First-principles data

C<sub>16</sub>H<sub>34</sub>N<sub>6</sub>O<sub>4</sub>S<sub>2</sub> [#2] by r2SCAN+rVV10 => unit cell volume 522.0 Å³, number of atoms in the cell 62
SrW<sub>4</sub>Ge [#11] by DFT-r2SCAN => conventional cell volume 1502 Å³, number of formula units Z 12
CdZnSe2 [P3m1] by rSCAN => volume of the unit cell 103.0 Å³, number of formula units Z 1, volume per atom 25.75 Å³
NbWS<sub>3</sub>Se [#156] by PBE+D3(BJ) => unit-cell volume (6 atoms) 111.3 Å³
TlBa<sub>16</sub>Al<sub>31</sub>O<sub>64</sub> [#1] by DFT-r2SCAN => cell volume 1680 Å³, number of atoms in the cell 112
Ca<sub>3</sub>Ga [#225] by DFT-r2SCAN => unit cell volume (Z = 4) 484.8 Å³
BiSb<sub>7</sub>Te<sub>12</sub> [#12] by r2SCAN+rVV10 => unit cell volume 2650 Å³, number of formula units Z 4, volume per atom 33.12 Å³
LiSm2Ni2 [P4/mbm] by DFT-PBEsol => cell volume V (10 atoms) 198.2 Å³
BaMg<sub>3</sub>GeN<sub>4</sub> [#8] by r2SCANh => unit cell volume (Z = 2) 244.1 Å³
TaNbAsP [#7] by MACE-MPA-0 (machine-learned potential) => volume of the conventional unit cell 132.0 Å³, number of formula units Z 2
zincblende MgSe by PET-MAD-S 1.6 (machine-learned potential) => cell volume V 211.2 Å³, number of formula units Z 4
CoNi<sub>2</sub>Hg [#123] by PET-OMat-S (machine-learned potential) => volume of the unit cell (4 atoms) 53.39 Å³, volume per atom 13.35 Å³
Ba3Ti2PbO9 [Cmmm] by RPBE => cell volume V 438.5 Å³, number of atoms in the cell 30
Th<sub>7</sub>Ru<sub>3</sub> [#186] by DFT-r2SCAN => volume of the conventional unit cell (20 atoms) 541.6 Å³
In<sub>3</sub>Ga<sub>3</sub>As<sub>2</sub>Sb<sub>4</sub> [#25] by PET-OMAD-S (machine-learned potential) => volume of the unit cell (12 atoms) 352.6 Å³
rutile TiO<sub>2</sub> [#136] by DFT-r2SCAN => conventional cell volume 62.41 Å³, number of formula units Z 2